formula & symmetry & system & functional & barrier for electrons from GaN by HSE06 [eV] & barrier for holes from GaN by HSE06 [eV] & limiting barrier from GaN by HSE06 [eV] \\
\hline
HfSrGeO5 & C2/c, No. 15 & (100) surface plane, against: GaN & band alignment (HSE06, as a correction to r2SCAN) & 1.15 & 1.12 & 1.12 \\